When tetragonal Pd5 Ta1 Zn1 (space group P4/mmm, tetragonal) is calculated with r²SCAN, the Zn quadrupolar coupling constant C$_Q$ (absolute value) is 4.29 MHz and the highest ν$_{NQR}$(Zn) is 1.29 MHz.